First-principles data

1. BaS<sub>2</sub> (barium disulfide) (C2/c, no. 15): r2SCAN+rVV10 Pugh ratio (K/G) 2.86, speed of longitudinal sound waves 3.93 km/s, transverse sound velocity 1.92 km/s, average sound velocity 2.15 km/s, Debye temperature 208 K, minimum lattice thermal conductivity 0.46 W/mK
2. HgH<sub>2</sub>SCl<sub>2</sub> (Cmc2<sub>1</sub>, no. 36): r2SCAN+rVV10 electron density-of-states effective mass 0.52 m₀, conduction-band effective DOS at 300 K 9.5e+18 per cm³, energy distance from the lowest conduction band to the next 0.81 eV, hole effective mass 3.5 m₀, valence band DOS mass 3.5 m₀, effective density of states for holes at T = 300 K 1.7e+20 per cm³
3. Y<sub>6</sub>CrSi<sub>2</sub>S<sub>14</sub> (P1, no. 1): r2SCAN meta-GGA formation energy relative to the convex hull 0.0 meV atom⁻¹, crystal binding energy relative to isolated atoms 5.29 eV per atom, mass per unit volume 3.80 g cm⁻³
4. Pu3Au4Zn2 (C2/m): r2SCAN meta-GGA Zn-site V<sub>zz</sub> 7.54 ×10²¹ V/m², η<sub>Q</sub>(Zn) 0.19, unsigned quadrupole coupling constant (QCC) of Zn 22.3 MHz, highest Zn NQR frequency 6.63 MHz